Calculated properties

We ran PET-OMAD-S (machine-learned potential) on InBPAs [R3m] and found that its C11 is 155.0 GPa, its C12 is 63.56 GPa, its C13 is 20.94 GPa, its C33 is 67.60 GPa and its C44 is -28.93 GPa.
When SnPd2Au2Sb [R3m] is calculated with PET-OMAD-S (machine-learned potential), the C11 is 109.3 GPa, the C12 is 101.5 GPa, the C13 is 93.97 GPa, the C33 is 160.8 GPa and the C44 is 41.56 GPa.
When caesium tetrachloromercurate [Pnma] is calculated with r2SCAN+rVV10 (remark: from a calculation that gave no moduli), the C11 is 37.8 GPa, the C12 is 9.4 GPa, the C13 is 7.7 GPa, the C33 is 14.9 GPa, the C44 is 1.9 GPa and the C66 is 0.0 GPa.
We ran revTPSS on magnesium ferrite [Imma] (remark: in the model cell's axes, which needn't be the real crystal's) and found that its C11 is 264 GPa, its C12 is 110 GPa, its C13 is 128 GPa, its C33 is 238 GPa, its C44 is 81.2 GPa and its C66 is 56.9 GPa.
When ordered Sr0.5Ca0.5ZrO3 [P4/mmm] is calculated with MACE-MPA-0 (machine-learned potential), the C11 is 319.0 GPa, the C12 is 80.90 GPa, the C13 is 77.76 GPa, the C33 is 321.9 GPa and the C44 is -5.78 GPa.
We ran PBE+D3 on FeGeO6H6 [P1] (remark: D3 may have made this false; in the model cell's axes, which needn't be the real crystal's) and found that its C11 is 165 GPa, its C12 is 40.5 GPa, its C13 is 42.4 GPa, its C33 is 177 GPa, its C44 is 38.8 GPa and its C66 is 42.6 GPa.
In the lab, Ir (Fm-3m) shows a C11 of 580 GPa (fcc, 298 K) and a C12 of 242 GPa (fcc, 298 K). When fcc iridium [Fm-3m] is calculated with B3LYP, the C11 is 583 GPa, the C12 is 220 GPa and the C13 is 220 GPa.
When stibnite Sb2S3 [Pnma] is calculated with revPBE (remark: it relaxed far from the starting structure; from a calculation that gave no moduli), the C11 is 1.1 GPa, the C12 is 1.0 GPa, the C13 is 1.2 GPa, the C33 is 13.1 GPa, the C44 is 15.8 GPa and the C66 is -0.3 GPa.
When Au5Ta [P4/mmm] is calculated with EAM (force field) (remark: doubtful: it relaxed to a cell whose proportions differ from the given one's by over 8%), the C11 is 232.3 GPa, the C12 is 99.75 GPa, the C13 is 141.2 GPa, the C33 is 170.9 GPa and the C44 is 35.01 GPa.
When MgIn2S4 [Imma] is calculated with SCAN (remark: in the model cell's axes, which needn't be the real crystal's), the C11 is 133 GPa, the C12 is 38.9 GPa, the C13 is 66.1 GPa, the C33 is 101 GPa, the C44 is 43.3 GPa and the C66 is 17.8 GPa.